{"compound": "Nd4B4O11F2", "space_group": "C2/c", "method": "DFT (r2SCAN)", "shear modulus [GPa]": 73.0, "Young's modulus [GPa]": 189, "Poisson's ratio": 0.29, "ρ [g/cm³]": 6.07, "K [GPa]": 151, "Ranganathan–Ostoja-Starzewski anisotropy index": 0.14}
{"compound": "silicon", "system": "S_Si-Se_Si associate", "method": "hybrid DFT (HSE06)", "remark": "shallow levels aren't counted", "most positive stable charge state [e]": 2, "q_min (most negative stable charge) [e]": 0}
{"compound": "Cr-Fe-Pd compound CrFe2Pd2", "space_group": "I4/mmm", "system": "at 1.5 GPa", "method": "PBEsol+SOC", "remark": "doubtful: the result may owe much to the strain of another method's geometry", "total magnetic moment per atom [μ_B/atom]": 0.64}
{"compound": "C2Sc4SeSn", "space_group": "P-6m2", "method": "rSCAN", "mean density of states in a window of roughly ±0.2 eV centred on EF [states/eV per atom]": 0.203}
{"compound": "ordered Cd0.4Zn0.6S0.4Se0.6", "space_group": "Imm2", "system": "-2.25% uniaxial strain along [010]", "method": "DFT-PBEsol", "remark": "without LO-TO splitting", "highest-frequency Γ mode without LO–TO splitting [cm-1]": 303}
{"compound": "CuAl2-type NiTa2", "space_group": "I4/mcm", "system": "point defect In_Ni, 1 in 8", "method": "DFT (r2SCAN)", "cell parameter a [Å]": 6.262, "c-axis length [Å]": 4.877, "mean dopant–neighbour distance over the 10 closest atoms [Å]": 2.718, "volumetric strain based on volume per atom [%]": 3.101}
{"compound": "B2GeO6V", "space_group": "R-3", "method": "r2SCAN+U shifted to the HSE06 gap", "refractive index perpendicular to the c axis at 589 nm": 1.89, "real part of the refractive index for E ∥ c at 589 nm": 1.81}
{"compound": "Ru-1212 (Ru-1212)", "space_group": "P4/mbm", "method": "r2SCAN+U", "Ru 4d orbital occupancy per atom": 5.6, "EF-referenced center of mass of the occupied Ru 4d partial DOS [eV]": -4.54, "O 2p orbital occupancy per atom": 5.1, "EF-referenced center of mass of the occupied O 2p partial DOS [eV]": -2.95}
{"compound": "Nb-Mn-Ni compound NbMnNi2", "space_group": "I4/mmm", "system": "on the lattice of MoMnNi2", "method": "DFT (r2SCAN)", "longitudinal sound speed in the polycrystalline material [km s⁻¹]": 6.113, "vt (polycrystal) [km s⁻¹]": 3.167, "elastic-constant Debye temperature TD [K]": 458.7}
{"compound": "Mg2S2SeZn(110) slab", "space_group": "Cmc21", "method": "DFT (r2SCAN)", "VBM depth below vacuum [eV]": 6.65}
{"compound": "La6RuIn2", "space_group": "P-62m", "method": "DFT (r2SCAN)", "μ0M [T]": 0.058, "spin polarization P at the Fermi energy [%]": 13}
{"compound": "TbMn2O5", "space_group": "Pbam", "experiment": "density 6.52 g/cm³ (X-ray)", "method": "r2SCAN+U", "remark": "4f levels left out", "formation energy relative to the convex hull [meV atom⁻¹]": 0.0, "ρ [g/cm³]": 6.57, "net non-4f magnetic moment [μB per formula unit]": 0.00}
{"compound": "Br2I2MnNa2", "space_group": "Cmmm", "method": "r2SCAN+U+rVV10", "hole effective mass along [001] [m0]": 0.32}
{"compound": "Fe-Co-Pt-Al compound Fe2Co4Pt9Al", "space_group": "P4/mmm", "system": "(113)-oriented surface", "method": "DFT (r2SCAN)", "surface energy [J/m^2]": 2.00}
{"compound": "La-Mg-Co compound LaMgCo", "space_group": "P-1", "method": "DFT (r2SCAN)", "mean-field ordering temperature [K]": 420, "Weiss temperature θW [K]": 420, "magnon bandwidth W [meV]": 396}
{"compound": "I2OTa", "space_group": "C2/m", "system": "point defect S_O", "method": "r2SCAN+rVV10 with HSE06 band edges", "number of unpaired spins in charge state 0": 0.00, "number of unpaired spins in charge state -1": 1}
{"compound": "orthorhombic scandium molybdate", "system": "point defect V_O, site 8d at 0.24 0.32 0.49", "method": "DD-RSH-CAM", "remark": "further charges may be stable", "charge-state transition level (2+/+) referenced to the VBM [eV]": 4.72, "charge-state transition level (2+/+) under the CBM [eV]": 2.67, "charge-state transition level (+/0) referenced to the VBM [eV]": 5.46, "charge-state transition level (+/0) under the CBM [eV]": 1.93}
{"compound": "C2FeN7Sr6", "space_group": "P21212", "method": "DFT (r2SCAN)", "stiffness coefficient c44 [GPa]": 21.9, "stiffness coefficient c55 [GPa]": 27.2, "stiffness coefficient c66 [GPa]": 31.1}
{"compound": "F2LaS2Y", "space_group": "P4mm", "method": "DFT (r2SCAN)", "remark": "signs depend on the cell's orientation", "electro-optic coefficient r33 [pm/V]": -0.71, "electro-optic coefficient r51 [pm/V]": 0.13, "electro-optic coefficient r13 [pm/V]": 0.06}
{"compound": "La4Rh3", "space_group": "I-43d", "method": "DFT (r2SCAN)", "interband contribution to ε2 at 0.5 eV": 66, "interband contribution to ε2 at 0.75 eV": 39, "interband contribution to ε2 at 1 eV": 35, "interband contribution to ε2 at 1.25 eV": 31, "interband contribution to ε2 at 1.5 eV": 26, "interband contribution to ε2 at 2 eV": 23}
{"compound": "Ge2N2Sr3", "space_group": "P21/m", "method": "HSE06 + spin-orbit coupling", "undoped conductivity σ divided by scattering time τ at 300 K [×10¹⁸ per Ω m s]": 130, "undoped conductivity σ divided by scattering time τ at 600 K [×10¹⁸ per Ω m s]": 130, "undoped conductivity σ divided by scattering time τ at 900 K [×10¹⁸ per Ω m s]": 120}
{"compound": "CuC6H8O4·2H2O", "space_group": "P-1", "method": "r2SCAN+rVV10", "dE_g/dP [meV/GPa]": 43.0, "calculated bandgap volume deformation potential αV [eV]": -0.92, "calculated slope of the minimum direct gap vs. ln(V/V0) [eV]": 1.45, "K [GPa]": 21.3}
{"compound": "CeSbTe", "space_group": "Pnma", "method": "r2SCAN+rVV10", "Ce 5d orbital occupancy per atom": 2.1, "Ce 4f orbital occupancy per atom": 1.2, "EF-referenced center of mass of the occupied Ce 4f partial DOS [eV]": -0.30, "Sb 5s orbital occupancy per atom": 1.7, "EF-referenced center of mass of the occupied Sb 5s partial DOS [eV]": -9.17, "Sb 5p orbital occupancy per atom": 3.3}
{"compound": "ordered Ga0.75Al0.25P", "space_group": "I-42m", "method": "DFT (r2SCAN)", "Ga 4s orbital occupancy per atom": 1.0, "Ga 4s-band center vs. VBM (occupied states) [eV]": -7.09, "Ga 4p orbital occupancy per atom": 1.9, "Al 3p orbital occupancy per atom": 1.7, "P 3p orbital occupancy per atom": 3.8, "P 3p-band center vs. VBM (occupied states) [eV]": -2.89}